Computed values

compound  space group  method  remark  result
TiSiC2  Pmm2  PBEsol  -  unit cell volume (4 atoms) 44.33 Å³
LiLaTe₂  R3̄m  r2SCAN+D4  -  volume of the conventional unit cell (hexagonal axes) 379.8 Å³; number of formula units Z 3; volume per atom 31.65 Å³
Mg₁₄AlCr₃O₆(CO₃)₁₄  R3  r2SCAN  -  cell volume (hexagonal axes, Z = 3) 2249 Å³
K₂Au₂SnS₄  P1̄  PBEsol  -  unit-cell volume 479.9 Å³; number of atoms in the cell 18
B₂NAs  P6̄m2  LDA  -  unit-cell volume (Z = 1) 56.72 Å³
LiCaFe₄As₄  P4/mmm  r2SCAN  -  unit cell volume (Z = 1) 182.3 Å³; volume per atom 18.23 Å³
SbInSe₂Te  R3m  PET-OMAD-S+D3(BJ) (machine-learned potential)  -  cell volume V (hexagonal axes, Z = 3) 383.2 Å³; volume per atom 25.55 Å³
NbPt₂Be  P4/mmm  r2SCAN  -  unit cell volume 54.80 Å³; number of atoms in the cell 4
Nb2PtNiCu2Al2  P-4m2  vdW-DF  -  conventional cell volume 120.3 Å³; number of formula units Z 1
Sr₂CuGa  R3m  r2SCAN  -  cell volume V (hexagonal axes) 403.1 Å³; number of atoms in the cell 12
BaSn₂S₅  Pccn  r2SCAN+rVV10  -  unit cell volume 809.9 Å³; number of formula units Z 4; volume per atom 25.31 Å³
YScSe₂O₆F₂  Pm  PBEsol  -  volume of the unit cell (Z = 1) 183.4 Å³
Ru₂TiNiAl₄  P4mm  r2SCAN  -  volume of the unit cell (Z = 1) 109.3 Å³
Ta₂AgAl₅  P4/mmm  r2SCAN  -  unit-cell volume (Z = 1) 130.0 Å³
Mo₂Fe₃Ge  R3̄m  r2SCAN  -  unit cell volume (hexagonal axes, 18 atoms) 237.4 Å³
wakefieldite-(Nd) (NdVO₄)  -  HSE06  -  cell volume V (24 atoms) 347.3 Å³
cubic CsGeCl₃  Pm3̄m  LDA  -  unit cell volume (Z = 1) 134.9 Å³
PrAuO₃  R3̄c  SevenNet-0 (machine-learned potential)  -  cell volume V (hexagonal axes) 416.1 Å³; number of atoms in the cell 30
BiInAl₂Se₆  C2/c  r2SCAN+rVV10  -  unit-cell volume 1052 Å³; number of formula units Z 4
NaMnO₂  P2₁/c  r2SCAN  -  unit-cell volume (Z = 2) 84.40 Å³
Sb2SeTe2  P21/m  PBE  -  unit cell volume 331.2 Å³; number of atoms in the cell 10; volume per atom 33.12 Å³
HgWF6  R-3  r2SCAN  -  unit cell volume (hexagonal axes) 489.4 Å³; number of atoms in the cell 24
NbCoGa₂  P4/mmm  HSE12s  doubtful  cell volume (4 atoms) 59.96 Å³
Ti₃SiO₆  C2  r2SCAN+U  -  conventional cell volume 419.2 Å³; number of atoms in the cell 40